First-principles data

Calculations on a PdAs2(111)/Au(111) junction, lattice match 2 with r2SCAN+rVV10 yield a work of separation per unit area of 1.87 J/m², a minimum interfacial distance of 2.65 Å and a ΔΦ (PdAs2 relative to Au) of -0.520 eV.
With r2SCAN+rVV10, we obtain for a La2TiO5(001)/CaIn2P2(0001) junction a work of separation per unit area of 1.15 J/m², a minimum interfacial distance of 2.07 Å and an interface dipole (ID) of -1.34 eV.
Calculations on P-6m2 MoP(10-10) on P42/mnm MoO2(001), fit 4 with r2SCAN+rVV10 yield a work of separation per unit area of 1.88 J/m², a minimum interfacial distance of 1.62 Å and a ΔΦ (MoP relative to MoO2) of 1.01 eV.
With r2SCAN+rVV10, we obtain for F-43m GaP(110) on R-3m RbLaSe2(10-14) a work of separation per unit area of 0.387 J/m², a minimum interfacial distance of 2.53 Å and an interface dipole (ID) of 1.04 eV.
With r2SCAN+rVV10, we obtain for Fm-3m Ag(111) on Pm-3n Nb3Te(111) a work of separation per unit area of 2.56 J/m², a minimum interfacial distance of 2.83 Å and a ΔΦ (Ag relative to Nb3Te) of 0.988 eV.
Calculations on P6222 NbGe2(0001) on Fd-3m TiW(111) [bcc (111)] with r2SCAN+rVV10 yield a work of separation per unit area of 4.70 J/m², a minimum interfacial distance of 2.54 Å and a ΔΦ (NbGe2 relative to TiW) of 0.93 eV.
With r2SCAN+rVV10, we obtain for a Nb3Pt(111)/Cu3PSe4(010) junction (remark: this method failed a lab check: work of separation) a work of separation per unit area of 3.32 J/m².
Calculations on a HfMo2(100)/GdTaO4(001) junction with r2SCAN+rVV10 (remark: this method failed a lab check: work of separation) yield a work of separation per unit area of 2.65 J/m².
With r2SCAN+rVV10, we obtain for Pm-3m YPt3(111) on I-42d SiO2(101) (remark: this method failed a lab check: work of separation) a work of separation per unit area of 1.25 J/m².
With r2SCAN+rVV10, we obtain for P4/nmm LaSF(001) on Fm-3m MgO(100) a work of separation per unit area of 0.389 J/m², a minimum interfacial distance of 2.89 Å and an interface dipole (ID) of 0.0945 eV.
With r2SCAN+rVV10, we obtain for a Ba2Nb5O9(001)/BaNb4O6(001) junction a work of separation per unit area of 2.69 J/m², a minimum interfacial distance of 2.07 Å and a ΔΦ (Ba2Nb5O9 relative to BaNb4O6) of 1.99 eV.
With r2SCAN+rVV10, we obtain for an Al(100)/ZrSiO4(110) junction (remark: this method failed a lab check: work of separation) a work of separation per unit area of 0.924 J/m².
Calculations on a KBr(100)/Ca3VN3(100) junction with r2SCAN+rVV10 yield a work of separation per unit area of 0.469 J/m², a minimum interfacial distance of 2.79 Å and an interface dipole (ID) of 0.0196 eV.
Calculations on a Sn(100)/NdHg(100) junction, lattice match 3 with r2SCAN+rVV10 yield a work of separation per unit area of 2.26 J/m², a minimum interfacial distance of 3.05 Å and a ΔΦ (Sn relative to NdHg) of 0.892 eV.
Calculations on C2/c ZnSiO3(100) on R-3 ZnTiO3(0001) with r2SCAN+rVV10 yield a work of separation per unit area of 2.12 J/m² and a minimum interfacial distance of 1.91 Å.
With r2SCAN+rVV10, we obtain for TiN(001)/Ti-ended Ti3SiC2(0001) an interface separation energy of 2.88 J/m², a work of adhesion (capped at twice the metal surface energy) of 2.88 J/m², a Young's contact angle of 52 ° and an equilibrium interfacial distance d0 of 2.15 Å.
Calculations on Fm-3m NbC(100) on Fm-3m NbN(100), fit 2 with r2SCAN+rVV10 yield a work of separation per unit area of 1.54 J/m², a minimum interfacial distance of 2.09 Å and a ΔΦ (NbC relative to NbN) of 0.624 eV.
With r2SCAN+rVV10, we obtain for a tetragonal GeO2(110)/rhombohedral MoS2(0001) junction a work of separation per unit area of 0.34 J/m², a minimum interfacial distance of 3.00 Å and an interface dipole (ID) of -0.08 eV.
Calculations on a WC(10-11)/TiSi2(111) [Fddd] junction with r2SCAN+rVV10 yield a work of separation per unit area of 3.78 J/m², a minimum interfacial distance of 1.94 Å and a ΔΦ (WC relative to TiSi2) of -0.377 eV.
With r2SCAN+rVV10, we obtain for a LaGa2(0001)/CrSb(0001) junction a work of separation per unit area of 3.11 J/m², a minimum interfacial distance of 3.21 Å and a ΔΦ (LaGa2 relative to CrSb) of -1.38 eV.
Calculations on a WO3(001)/In2S3(001) junction with r2SCAN+rVV10 yield a work of separation per unit area of 0.331 J/m², a minimum interfacial distance of 2.27 Å and an interface dipole (ID) of 0.243 eV.
Calculations on a Ti2N(110)/cubic GeTe(111) junction with r2SCAN+rVV10 (remark: this method failed a lab check: work of separation) yield a work of separation per unit area of 3.24 J/m².
Calculations on I4/mmm HfH2(101) on I41/amd HfSiO4(100) with r2SCAN+rVV10 (remark: this method failed a lab check: work of separation) yield a work of separation per unit area of 1.39 J/m².
Calculations on a Pd(110)/B6As(01-12) junction with r2SCAN+rVV10 (remark: this method failed a lab check: work of separation) yield a work of separation per unit area of 3.25 J/m².
Calculations on a ZrSi2(001)/Tl2BeF4(001) junction with r2SCAN+rVV10 (remark: this method failed a lab check: work of separation) yield a work of separation per unit area of 0.89 J/m².
Calculations on a cubic ZnS(100)/Cd2GeAs4(001) junction with r2SCAN+rVV10 yield a work of separation per unit area of 0.486 J/m², a minimum interfacial distance of 2.54 Å and an interface dipole (ID) of 0.795 eV.
With r2SCAN+rVV10, we obtain for a TiSe2(0001)/Cu2ZnSiS4(010) junction (remark: this method failed a lab check: work of separation) a work of separation per unit area of 0.402 J/m².
Calculations on Pnma TiSi(001) on P-3m1 PtSe2(0001) with r2SCAN+rVV10 yield a work of separation per unit area of 1.07 J/m², a minimum interfacial distance of 2.39 Å and a ΔΦ (TiSi relative to PtSe2) of -0.963 eV.
Calculations on a Nb3Pt(110)/RuAl(110) junction, lattice match 4 with r2SCAN+rVV10 yield a work of separation per unit area of 4.76 J/m², a minimum interfacial distance of 2.47 Å and a ΔΦ (Nb3Pt relative to RuAl) of -0.721 eV.
Calculations on Im-3m Li(110) on Fm-3m CaF2(111) with r2SCAN+rVV10 (remark: this method failed a lab check: work of separation) yield a work of separation per unit area of 0.37 J/m².
Calculations on CuZn(110)/Ta3N5(110) with r2SCAN+rVV10 (remark: this method failed its lab check) yield an interface separation energy of 1.15 J/m², a work of adhesion (capped at twice the metal surface energy) of 1.15 J/m² and a Young's contact angle of 107 °.
Calculations on Im-3m V(110) on Fm-3m NiSi2(111) with r2SCAN+rVV10 yield a work of separation per unit area of 3.89 J/m², a minimum interfacial distance of 2.36 Å and a ΔΦ (V relative to NiSi2) of 0.321 eV.